{"compound": "Rh on CdS(10-10)", "method": "r²SCAN with HSE06 band edges", "remark": "this method failed a lab check: a barrier's change between two contacts on one III–V crystal; this method failed a lab check: a barrier's change between two nitrides or other such compounds on Si or Ge", "φBn [eV]": -0.04, "φBp [eV]": 2.21, "experimental value": "Rh on CdS: Schottky barrier for electrons 0.75 eV (n-type, in hydrogen atmosphere)"}